DFT results

* Pd4GePb [P-6m2]: DFT (PBEsol) conventional cell volume (Z = 1) 96.69 Å³, volume per atom 16.12 Å³
* HfPdCuIn [F-43m]: r2SCAN meta-GGA unit cell volume (Z = 4) 268.8 Å³
* V2MoO7 [P2_1/c]: r²SCAN+U+rVV10 unit cell volume (Z = 4) 423.2 Å³
* SrHfSe3 (strontium hafnium selenide) [Pm-3m]: DFT (PBE) cell volume (Z = 1) 142.2 Å³, volume per atom 28.44 Å³
* HfZrO4 [I-4m2]: DFT (PBEsol) unit cell volume 167.9 Å³, number of atoms in the cell 12
* Ba3As2O8 [R-3m]: DFT (PBEsol) unit-cell volume (hexagonal axes, Z = 3) 606.0 Å³, volume per atom 15.54 Å³
* AlRh [I41/amd]: DFT-LDA unit cell volume 106.7 Å³, number of formula units Z 4
* HfGeSi [Cmcm]: r2SCAN meta-GGA volume of the conventional unit cell (12 atoms) 203.9 Å³